DFT results

[DFT-r2SCAN] NiNbB3 (space group Cmcm): unit cell volume (20 atoms) = 176.4 Å³
[r²SCAN+rVV10] AlGa2Ni2 (space group P-3m1): unit cell volume = 66.92 Å³, number of formula units Z = 1, volume per atom = 13.38 Å³
[DFT-PBEsol] hcp Sn (space group P63/mmc): unit-cell volume = 52.19 Å³, number of atoms in the cell = 2, volume per atom = 26.09 Å³
[DFT-r2SCAN] SnRhHf (space group P-62c): volume of the conventional unit cell = 335.7 Å³, number of formula units Z = 6
[SevenNet-0 (machine-learned potential)] ScCsS2O8 (space group P-3m1): cell volume (Z = 1) = 215.4 Å³, volume per atom = 17.95 Å³
[PBE+D3(BJ)] WSSe (space group P3m1): unit cell volume (12 atoms) = 224.0 Å³, volume per atom = 18.67 Å³
[PET-OMAD-S (machine-learned potential)] germanium antimonide (GeSb) (space group Fm-3m): volume of the unit cell (8 atoms) = 188.1 Å³
[PET-OMat-S (machine-learned potential)] normal spinel magnesium aluminate: unit cell volume = 545.7 Å³, number of atoms in the cell = 56